At the PET-MAD-S 1.6 (machine-learned potential) level, rhombohedral FrYSe2 (R-3m, rhombohedral) shows a unit-cell volume (hexagonal axes) of 407.1 Å³, a number of formula units Z of 3 and a volume per atom of 33.93 Å³.
At the GGA-PBE level, tetragonal GdV2Ge2 (I4/mmm, tetragonal) shows a unit cell volume (Z = 2) of 177.6 Å³.
According to PET-MAD-S 1.6 (machine-learned potential), trigonal In5GaSb6 (P3m1, trigonal) has a volume of the conventional unit cell of 407.8 Å³ and a number of formula units Z of 1.
According to r²SCAN, rhombohedral CoAlO3 (R-3, rhombohedral) has a conventional cell volume (hexagonal axes) of 255.6 Å³ and a number of formula units Z of 6.
According to r2SCAN+D3(BJ), monoclinic HfSnSe4 (C2/m, monoclinic) has a unit cell volume of 309.6 Å³ and a number of atoms in the cell of 12.
At the PET-OMat-S (machine-learned potential) level, monoclinic In3AlNAs3 (Cm, monoclinic) shows a unit cell volume of 379.5 Å³ and a number of formula units Z of 2.
At the HSE level, Mn2OCl2 (Fdd2) shows a unit cell volume (Z = 8) of 740.8 Å³ and a volume per atom of 18.52 Å³.
According to r²SCAN, monoclinic Li2Pd2Be (Pm, monoclinic) has a unit cell volume of 127.1 Å³ and a number of formula units Z of 2.
At the r2SCAN+rVV10 level, orthorhombic Sr3ZnAs3 (Cmce, orthorhombic) shows a volume of the conventional unit cell (56 atoms) of 1570 Å³.
According to r²SCAN, CoVAl (I4mm) has a unit cell volume of 73.29 Å³, a number of atoms in the cell of 6 and a volume per atom of 12.21 Å³.
According to GGA-PBEsol, Sb2Al3P4As (R3m) has a volume of the unit cell (hexagonal axes, Z = 3) of 739.3 Å³.
At the MACE-MPA-0 (machine-learned potential) level, trigonal Hf2PdNi3Al2 (P3m1, trigonal) shows a unit cell volume (8 atoms) of 121.1 Å³.
According to GGA-PBE, beta-brass (CuZn) has a unit cell volume of 25.91 Å³ and a number of formula units Z of 1.
According to r²SCAN, Cd4SO3 (P-43m) has a volume of the conventional unit cell (8 atoms) of 147.2 Å³.
According to r2SCAN+rVV10, monoclinic TiMnAuP (Cm, monoclinic) has a conventional cell volume (Z = 40) of 2270 Å³.
According to PET-OMAD-S (machine-learned potential), monoclinic Al4PAs2Sb (Cm, monoclinic) has a unit cell volume of 378.4 Å³ and a number of formula units Z of 2.
At the EAM (force field) level, tetragonal Fe4CoPdNi2 (P4/mmm, tetragonal) (remark: doubtful: it relaxed to a cell whose proportions differ from the given one's by over 8%) shows a cell volume V of 95.26 Å³ and a number of formula units Z of 1.
At the r2SCANh level, rhombohedral Na2TiTeO6 (R3, rhombohedral) shows a conventional cell volume (hexagonal axes) of 367.5 Å³ and a number of formula units Z of 3.
At the r²SCAN level, tetragonal Fe2CoB2 (P4/mbm, tetragonal) shows a volume of the conventional unit cell of 86.70 Å³ and a number of formula units Z of 2.
At the r²SCAN level, DyIrGe (Pnma) shows a conventional cell volume (12 atoms) of 222.5 Å³.
At the GGA-PBEsol level, TiV2Ge2 (P4/mbm) shows a volume of the conventional unit cell of 143.4 Å³ and a number of formula units Z of 2.
According to r²SCAN, tetragonal V2FeIr (P4/mmm, tetragonal) has a unit-cell volume of 105.0 Å³ and a number of atoms in the cell of 8.
At the r2SCAN+rVV10 level, tetragonal Ga2TeF4 (P4/nmm, tetragonal) shows a cell volume V (Z = 2) of 251.4 Å³.
According to GGA-PBEsol, monoclinic SnSSe (Cc, monoclinic) has a cell volume (12 atoms) of 347.2 Å³.
At the SevenNet-0 (machine-learned potential) level, tetragonal CsCo2P2 (I4/mmm, tetragonal) shows a cell volume (10 atoms) of 203.1 Å³.
At the PET-MAD-S 1.6 (machine-learned potential) level, orthorhombic Ta2Al (Fmmm, orthorhombic) shows a unit cell volume (Z = 4) of 205.0 Å³ and a volume per atom of 17.08 Å³.
At the r²SCAN level, monoclinic MgY4Se7 (Cm, monoclinic) shows a cell volume (Z = 2) of 605.3 Å³.
According to vdW-DF-cx, monoclinic LaTaO4 (C2/c, monoclinic) has a volume of the unit cell (Z = 4) of 328.9 Å³ and a volume per atom of 13.71 Å³.
According to r²SCAN, tetragonal CaHfN2 (I-42d, tetragonal) has a unit-cell volume of 262.6 Å³ and a number of atoms in the cell of 16.
According to rVV10, rhombohedral SnPAs2 (R3m, rhombohedral) has a unit cell volume (hexagonal axes, Z = 3) of 293.5 Å³.
At the r²SCAN level, HfZrRh (Fmmm) shows a volume of the conventional unit cell (24 atoms) of 470.9 Å³ and a volume per atom of 19.62 Å³.
According to LDA, rhombohedral BaSb2Te4 (R-3m, rhombohedral) has a volume of the conventional unit cell (hexagonal axes, Z = 3) of 704.1 Å³ and a volume per atom of 33.53 Å³.